First-principles data

Formula; Symmetry; System; Method; Remark; Result
SrLaInO₄; Pca2₁; Y_Sr; HSE; -; "E(+1/−1) - E_VBM 4.12 eV; E_CBM - E(+1/−1) 0.19 eV"
CsTmZnSe₃; Cmcm; Li_Zn; r²SCAN+rVV10 with HSE06 band edges; "further charges may be stable; 4f levels left out"; "acceptor ionization energy (0/−1) 0.23 eV; E_CBM - E(0/−1) 2.83 eV"
Y₄Hf₃O₁₂; P1̄; Oᵢ; HSE; -; "E(+2/+1) - E_VBM 0.69 eV; E_CBM - E(+2/+1) 5.43 eV; E(+1/0) - E_VBM 0.76 eV; donor ionization energy (+1/0) 5.36 eV; E(0/−2) - E_VBM 1.79 eV; E_CBM - E(0/−2) 4.33 eV"
AgZn2AlTe4; I-42m; Ag vacancy; HSE; -; "acceptor ionization energy (0/−1) 0.05 eV; E_CBM - E(0/−1) 2.03 eV"
insoluble anhydrite (calcium sulfate); -; Y_Ca; r²SCAN with HSE06 band edges; -; "E(+1/−1) - E_VBM 5.31 eV; E_CBM - E(+1/−1) 2.78 eV; E(−1/−3) - E_VBM 6.08 eV; E_CBM - E(−1/−3) 2.01 eV"
Ag2CdGeTe2Se2; C2; Li on Cd's site; r²SCAN+rVV10 with HSE06 band edges; -; "acceptor ionization energy (0/−1) 0.05 eV; E_CBM - E(0/−1) 0.74 eV"
amorphous La2O3; -; interstitial Ti, mean over sites; HSE; "this method failed its lab check; a learned potential made the glass"; "E(+1/0) - E_VBM 4.10 eV; donor ionization energy (+1/0) 0.68 eV; E(+4/+2) - E_VBM 3.52 eV; E_CBM - E(+4/+2) 1.26 eV; E(+3/+1) - E_VBM 3.86 eV; E_CBM - E(+3/+1) 0.92 eV"
Sr9Cu2Zn4O14; C2/m; interstitial H; HSE; -; "E(+1/−1) - E_VBM 2.60 eV; E_CBM - E(+1/−1) 1.03 eV"
wurtzite AlN; P63mc; Pd on Al's site; HSE; -; "E(−1/−2) - E_VBM 3.55 eV; E_CBM - E(−1/−2) 2.05 eV; E(−2/−3) - E_VBM 4.39 eV; E_CBM - E(−2/−3) 1.21 eV"
half-Heusler ScAuSn; F4̄3m; Cr_Sc; r²SCAN with HSE06 band edges; -; "acceptor ionization energy (0/−1) 0.07 eV; E_CBM - E(0/−1) 0.24 eV"
ordered ZnTe₀.₅Se₀.₅; Cm; Te_Zn, on the 2a site, fractional coordinates 0.24, 0, 0.75; HSE; -; "E(−1/−2) - E_VBM 1.69 eV; E_CBM - E(−1/−2) 0.41 eV"
diamond cubic Si; Fd-3m; Bi on Si's site next to interstitial C; HSE; "the host may rearrange around Bi_Si–C_i(0); the host may rearrange around Bi_Si–C_i(-1)"; "acceptor ionization energy (0/−1) 0.79 eV; E_CBM - E(0/−1) 0.35 eV"
MgSi₂B₁₂; Pnma; Sb_Si, Wyckoff site 4c, atomic coordinates 0.42, 0.25, 0.1; r²SCAN with HSE06 band edges; further charges may be stable; "E(+1/0) - E_VBM 2.55 eV; donor ionization energy (+1/0) 0.09 eV"
thortveitite (scandium disilicate); -; V_Si; HSE; further charges may be stable; "E(−2/−4) - E_VBM 3.27 eV; E_CBM - E(−2/−4) 3.11 eV"
Ba₂CaUO₆; C2/m; Nb_U; r²SCAN with HSE06 band edges; -; "E(+1/0) - E_VBM 0.87 eV; donor ionization energy (+1/0) 3.24 eV; acceptor ionization energy (0/−1) 1.04 eV; E_CBM - E(0/−1) 3.07 eV"
InS (indium monosulfide); R3m; V_In, on the 3a site, fractional coordinates 0, 0, 0; HSE; further charges may be stable; "E(+1/−1) - E_VBM 0.15 eV; E_CBM - E(+1/−1) 1.50 eV"